Simulation summary

perovskite CdTiO3 (space group Pnma, no. 62) by r2SCAN+U → K0 210 GPa [measured: bulk modulus 212 GPa (perovskite, adiabatic aggregate value)]
InSn2Br5 (space group I4/mcm, no. 140) by r2SCAN+rVV10 → K0 18 GPa